Calculated properties

r2SCAN+rVV10 run on lithium aluminum hydride [I4_1/a, #88] finished: energy separation ΔE to the next valence band = 0.25 eV
r2SCAN+rVV10 run on Cl6GeRb2Sr [P2_1/c, #14] finished: energy separation ΔE to the next valence band = 0.00 eV
r2SCAN+rVV10 run on Ac3LaRb4S8 [R-3m, #166] finished: energy separation ΔE to the next valence band = 0.00 eV
r²SCAN run on lithium calcium germanate [I-42m, #121] finished: energy separation ΔE to the next valence band = 0.25 eV
r2SCAN+rVV10 run on CaSr5Te6 [C2/m, #12] finished: energy separation ΔE to the next valence band = 0.00 eV
r²SCAN run on GaBO3 [Pnma] finished: energy separation ΔE to the next valence band = 0.00 eV
r2SCAN+rVV10 run on Sb2SeS2 [R-3m] finished: energy separation ΔE to the next valence band = 0.53 eV
r²SCAN run on lanthanum niobate [I4_1/amd, #141] finished: energy separation ΔE to the next valence band = 0.00 eV
r2SCAN+rVV10 run on Ag2Cl3N [C2/m, #12] finished: energy separation ΔE to the next valence band = 0.07 eV
r²SCAN run on AgBGeO4 [I-4, #82] finished: energy separation ΔE to the next valence band = 0.62 eV
r2SCAN+rVV10 run on GaPSiSr2 [P2_1/m, #11] finished: energy separation ΔE to the next valence band = 0.47 eV
r²SCAN run on LiNpO5Sr [C2/c, #15] finished: energy separation ΔE to the next valence band = 0.20 eV
r²SCAN run on K3O7Si2Y [P6_3/mmc, #194] finished: energy separation ΔE to the next valence band = 0.00 eV
r²SCAN run on potassium pentafluorobismuthate(III) [Pnma, #62] finished: energy separation ΔE to the next valence band = 0.00 eV
r2SCAN+rVV10 run on C22H24N4O8 [P-1] finished: energy separation ΔE to the next valence band = 0.04 eV
r²SCAN run on AgAlCdF6 [P-31c, #163] finished: energy separation ΔE to the next valence band = 0.00 eV
r2SCAN+rVV10 run on C14H10O5 [C2/c] finished: energy separation ΔE to the next valence band = 0.00 eV